Compound  Space group  System  Method  Remark  Result
CoBO$_3$  R-3c  -  r2SCAN meta-GGA  -  energy of formation -1.9 eV/atom
Sr$_3$ZnSb$_2$O$_9$  P-3m1  -  r2SCAN + SOC  -  undoped conductivity over relaxation time (a, 900 K) 0.0013 ×10¹⁸ per Ω m s; undoped conductivity over relaxation time (c, 900 K) 0.0011 ×10¹⁸ per Ω m s
EuAuAl  Pnma  -  r2SCAN meta-GGA  -  field gradient Vzz (Eu) 9.68 ×10²¹ V/m²; field gradient's asymmetry (Eu) 0.36; quadrupole coupling size (Eu) 211 MHz; highest NQR line (Eu) 61.9 MHz; field gradient Vzz (Al) -0.91 ×10²¹ V/m²; field gradient's asymmetry (Al) 0.75
Ti$_2$WO$_7$  C2/m  -  r2SCAN+U  -  bulk modulus 155 GPa
KBa$_2$P$_5$  Cmc2$_1$  -  r2SCAN+rVV10  -  energy of formation -0.9 eV/atom
Cu3Se2  R32  -  r2SCAN meta-GGA  metallic, and in good metals electrons carry most of the heat  electronic thermal conductivity by Wiedemann Franz at 300 K 6.9 W/(m K); bulk over shear modulus 3.74; longitudinal sound speed 3.83 km/s; transverse sound speed 1.70 km/s; mean sound speed 1.92 km/s; Debye temperature 223 K; minimum lattice thermal conductivity 0.61 W/(m K)
NbMoSi$_2$C$_4$  P3m1  -  HSE06 hybrid DFT  -  energy of formation 0.2 eV/atom
In2GaS  Cmcm  -3% biaxial strain in the (010) plane  r2SCAN+SOC  -  density of states within about 0.2 eV of the Fermi level 0.314 states/eV per atom